Computed values

| compound | space group | functional | mean plasma frequency [eV] |
|---|---|---|---|
| AlFeHf | Amm2, orthorhombic | r2SCAN, from the Fermi surface | 1.83 |
| WNiPt | C2/c | r2SCAN, from the Fermi surface | 4.26 |
| HfZrC | R-3m | r2SCAN, from the Fermi surface | 2.68 |
| Sr4Hg3Tl | I4/mmm | r2SCAN, from the Fermi surface | 4.25 |
| Cu₆Mg₂Si₃ | Ibam, orthorhombic | r2SCAN, from the Fermi surface | 3.86 |
| PdAuTe4 | P-3m1 | r2SCAN, from the Fermi surface | 6.68 |
| NiAs-type aluminum phosphide | - | r2SCAN, from the Fermi surface | 3.10 |
| Cd₂SbTe | P6̄m2, hexagonal | r2SCAN+rVV10, from the Fermi surface | 4.62 |
| AuZn2 | I4/mmm | r2SCAN, from the Fermi surface | 8.69 |
| Ti4Cd3 | I4/mmm | r2SCAN, from the Fermi surface | 3.79 |
| Pd₂ScBa | Pmmn, orthorhombic | r2SCAN+rVV10, from the Fermi surface | 3.11 |
| In₂Ta₂CS₂ | R3̄m, rhombohedral | r2SCAN, from the Fermi surface | 5.75 |
| Au₄Ni₃ | I4/mmm, tetragonal | r2SCAN, from the Fermi surface | 4.97 |